Computed values

Compound, Symmetry, Method, Result
O16Ti5V3, No. 1, MACE-MPA-0 (machine-learned potential), cell volume (24 atoms) 264.3 Å³
GeO3Si, No. 221, HSE, cell volume 45.45 Å³; number of atoms in the cell 5; volume per atom 9.091 Å³
HfMoN, No. 129, r²SCAN, cell volume 78.84 Å³; number of formula units Z 2; volume per atom 13.14 Å³
InO3Sc, No. 161, GGA-PBEsol, cell volume (hexagonal axes) 363.9 Å³; number of atoms in the cell 30
Rb2O (rubidium(I) oxide), No. 166, GGA-PBEsol, "cell volume (hexagonal axes, Z = 6) 567.1 Å³; volume per atom 31.51 Å³"
Hf2N6TaV3, No. 155, GGA-PBEsol, "cell volume (hexagonal axes, 36 atoms) 350.8 Å³"
antifluorite Li2Se, Fm-3m, GGA-PBEsol, cell volume (Z = 4) 210.3 Å³; volume per atom 17.52 Å³
B-ditantalum pentoxide, No. 15, GGA-PBEsol, cell volume 335.9 Å³; number of atoms in the cell 28
HfSb2Sc2Zr, No. 115, r²SCAN, cell volume 138.2 Å³; number of atoms in the cell 6
CoNi3, R-3m, EAM (force field), cell volume (hexagonal axes) 131.5 Å³; number of atoms in the cell 12
WZ gallium monoarsenide, -, GGA-PBEsol, cell volume 90.64 Å³; number of atoms in the cell 4
AgAu3S2, No. 166, r2SCAN+rVV10, cell volume (hexagonal axes) 407.9 Å³; number of formula units Z 3
Fr2NaCoH6, P-3m1, r²SCAN, cell volume (Z = 1) 186.0 Å³
Fe4Ni, No. 12, EAM (force field), cell volume 113.5 Å³; number of atoms in the cell 10; volume per atom 11.35 Å³
As4Ca3Ga2, No. 15, LDA, cell volume (36 atoms) 829.7 Å³
In5GaP4Sb2, Pmm2, PET-MAD-S 1.6 (machine-learned potential), cell volume 330.1 Å³; number of atoms in the cell 12